NH4HCO3 in Pccn, no. 56
functional: r2SCAN+rVV10
elastic constant (C11): 23.6 GPa
elastic constant (C12): 17.5 GPa
elastic constant (C13): 15.1 GPa
elastic constant (C22): 46.4 GPa
elastic constant (C23): 23.2 GPa
elastic constant (C33): 68.1 GPa

Ca2MnAs2 in Cmc2_1, no. 36
functional: r2SCAN and PBEsol+U
elastic constant (C44): 29.2 GPa
elastic constant (C55): 39.2 GPa
elastic constant (C66): 37.5 GPa

ZrMn5Al7 in Cm
functional: r2SCAN meta-GGA
elastic constant (C11): 215 GPa
elastic constant (C12): 33.7 GPa
elastic constant (C13): 56.1 GPa
elastic constant (C22): 229 GPa
elastic constant (C23): 35.7 GPa
elastic constant (C33): 181 GPa

ordered Ta0.5Nb0.5Pt in Cmmm, no. 65
functional: r2SCAN meta-GGA
elastic constant (C11): 484 GPa
elastic constant (C12): 180 GPa
elastic constant (C13): 96.7 GPa
elastic constant (C22): 443 GPa
elastic constant (C23): 179 GPa
elastic constant (C33): 488 GPa